Simulation summary

formula & symmetry & theory & result \\
\hline
RhGe & Pnma & PBEsol & unit cell volume 119.3 Å³; number of formula units Z 4; volume per atom 14.91 Å³ \\
KBaAu4 & P6/mmm & r2SCAN & conventional cell volume 168.8 Å³; number of formula units Z 1 \\
CsK2OI & P4/mmm & TM & unit cell volume 166.4 Å³; number of formula units Z 1; volume per atom 33.28 Å³ \\
La2ScAlO6 & I4/m & PBEsol & unit cell volume 237.0 Å³; number of atoms in the cell 20 \\
LuSbO3 & P4/nmm & r2SCAN+rVV10 & cell volume 141.2 Å³; number of formula units Z 2 \\
Co2CrGa & Fm-3m & r2SCAN & unit cell volume 182.6 Å³; number of formula units Z 4 \\
Li3V2(PO4)3 & P21/c & r2SCAN+U & conventional cell volume 894.4 Å³; number of formula units Z 4 \\
Sr2ZnNBi & P21/m & PBEsol & unit cell volume 251.2 Å³; number of atoms in the cell 10 \\
Zr4Cu3 & I4/mmm & r2SCAN & cell volume V (14 atoms) 254.7 Å³ \\
In3NPAs & P3m1 & RPBE & volume of the unit cell 150.0 Å³; number of atoms in the cell 6 \\
Mn2CoPd & P4/mmm & PET-OMat-S (machine-learned potential) & unit cell volume 53.89 Å³; number of atoms in the cell 4 \\
HfTaFe2Ga10 & I4/mmm & r2SCAN & conventional cell volume 431.4 Å³; number of formula units Z 2 \\
rock-salt VN & Fm-3m & PBEsol & volume of the conventional unit cell (8 atoms) 67.59 Å³ \\
KV2O4(IO3)3 & Ima2 & HSE06+D3 & cell volume V 1100 Å³; number of atoms in the cell 76 \\
B20 FeSi & - & r2SCAN-L & volume of the conventional unit cell 86.72 Å³; number of formula units Z 4; volume per atom 10.84 Å³ \\
BiNiIn2S6 & P21/m & r2SCAN+rVV10 & cell volume V 477.4 Å³; number of atoms in the cell 20; volume per atom 23.87 Å³ \\
body-centered tetragonal In & - & SCAN & unit cell volume 52.19 Å³; number of atoms in the cell 2 \\
Pb4SnSeTe4 & Imm2 & CHGNet 0.3.0 (machine-learned potential) & unit cell volume (20 atoms) 677.7 Å³; volume per atom 33.88 Å³ \\
Sc2Zn2Ga & P4/mbm & r2SCAN & cell volume V 181.4 Å³; number of atoms in the cell 10; volume per atom 18.14 Å³ \\
cubic BaFeO3 & Pm-3m & r2SCAN & cell volume 61.15 Å³; number of formula units Z 1 \\
Ni12AlSi3 & P4/mmm & HSE12 & unit cell volume 166.8 Å³; number of formula units Z 1 \\
BaSrPb2Sb2O & Imm2 & HSE06 & unit cell volume 428.3 Å³; number of formula units Z 2; volume per atom 30.60 Å³ \\
NbWO4 & P21/c & PBE & unit cell volume (12 atoms) 128.7 Å³; volume per atom 10.73 Å³ \\
BiSc3(BO3)4 & R32 & r2SCAN & cell volume V (hexagonal axes) 659.4 Å³; number of formula units Z 3 \\